First-principles data

[PET-OMAD-S (machine-learned potential)] WC [No. 129]: volume of the unit cell = 41.06 Å³, number of formula units Z = 2, volume per atom = 10.26 Å³
[r²SCAN] LaSbO [No. 12]: conventional cell volume (Z = 4) = 285.7 Å³
[GGA-PBE] Zn3TeO2 [Cmc21]: cell volume V = 396.8 Å³, number of atoms in the cell = 24
[HSE06] Na2LiGe3SeS5 [P-1]: unit cell volume = 585.8 Å³, number of formula units Z = 2, volume per atom = 24.41 Å³
[GGA-PBEsol] Hf6Ga2N [No. 123]: conventional cell volume = 160.5 Å³, number of formula units Z = 1
[r2SCAN+D3(BJ)] ReTiMoS6 [No. 156]: unit cell volume (Z = 1) = 162.3 Å³
[GGA-PBEsol] Pt4CuAgGa2 [No. 65]: conventional cell volume = 231.0 Å³, number of formula units Z = 2, volume per atom = 14.44 Å³
[LDA] NbV4Si3 [No. 140]: unit cell volume = 422.9 Å³, number of formula units Z = 4
[rSCAN] LaCuSb [P63/mmc]: unit-cell volume = 148.5 Å³, number of atoms in the cell = 6
[PET-OMat-S (machine-learned potential)] L12 La3In: volume of the unit cell = 130.6 Å³, number of formula units Z = 1
[MACE-MPA-0 (machine-learned potential)] In5P2As2Sb [No. 5]: cell volume = 587.5 Å³, number of formula units Z = 2
[rVV10] HfSiCSn [No. 156]: unit cell volume (12 atoms) = 220.2 Å³
[Stillinger-Weber (force field)] Cd5SSe3Te [No. 160]: cell volume (hexagonal axes) = 847.1 Å³, number of formula units Z = 3
[HSE06] Hg2MnZnS2Se2 [No. 8] (remark: not the ground state): unit-cell volume (16 atoms) = 402.1 Å³, volume per atom = 25.13 Å³
[GGA-PBE] BaLaAuSn [No. 216]: unit-cell volume = 516.5 Å³, number of atoms in the cell = 16, volume per atom = 32.28 Å³
[r2SCAN+rVV10] As2S3 [No. 144]: unit cell volume = 387.8 Å³, number of formula units Z = 3, volume per atom = 25.85 Å³